triclinic Ag2Bi2O3 (space group P1, no. 1)
functional: r2SCAN+rVV10
volume: 17.7 Å³ per atom

tetragonal Pt5InSi (space group P4/mmm, no. 123), (112) surface
functional: r2SCAN meta-GGA
surface energy: 1.64 J/m²

orthorhombic Fe5NiRh6 (space group Cmmm, no. 65)
functional: r2SCAN meta-GGA
site moments (Ni): 1.02 μB

orthorhombic FrAuO2 (space group Cmcm, no. 63)
functional: r2SCAN+rVV10
electron density of states mass: 4.0 m_e
effective density of conduction states at 300 K: 2e+20 per cm³
distance to the next conduction band: 0.00 eV
hole mass: 2.3 m_e
hole density of states mass: 5.5 m_e
effective density of valence states at 300 K: 3.2e+20 per cm³

rhombohedral Y6Se3S2 (space group R-3m, no. 166)
functional: r2SCAN+rVV10
volume: 23.9 Å³ per atom

I4/mcm Zr2Ni(101) on P3121 Te(10-10)
functional: r2SCAN+rVV10
remark: this method failed a lab check: work of separation
work of separation: 3.21 J/m²

VMnGa2 (space group P4/mmm)
functional: r2SCAN meta-GGA
largest spin moment within a sphere: 3.37 μB

orthorhombic B4P2AsSb (space group Pmm2, no. 25), at 20 GPa
functional: r2SCAN meta-GGA
calculated smallest direct gap: 0.871 eV